Ti₂Ni₃Ir₃ in No. 47
functional: r²SCAN
resistivity times mean free path along worst axis: 15.1 ×10⁻¹⁶ Ω m²
spin polarisation of current: -2 %

Ce₂C₂Cl in No. 15
functional: r²SCAN
resistivity times mean free path along worst axis: 626 ×10⁻¹⁶ Ω m²

Pt5Ag2ZnB2 in P4/mbm
functional: r²SCAN
resistivity times mean free path along worst axis: 22.7 ×10⁻¹⁶ Ω m²

Ba₄AsSBr₂ in No. 10
functional: r2SCAN+rVV10
resistivity times mean free path along worst axis: 38.3 ×10⁻¹⁶ Ω m²

TaV₅W₆ in No. 71
functional: r²SCAN
resistivity times mean free path along worst axis: 7.30 ×10⁻¹⁶ Ω m²

Y2AgGa3 in Cm
functional: r²SCAN
resistivity times mean free path along worst axis: 24.3 ×10⁻¹⁶ Ω m²
spin polarisation of current: 27 %

YAuIn in No. 194
functional: r²SCAN
resistivity times mean free path along worst axis: 15.8 ×10⁻¹⁶ Ω m²

La2Ir3PdGe4 in P-4m2
functional: r²SCAN
resistivity times mean free path along worst axis: 53.5 ×10⁻¹⁶ Ω m²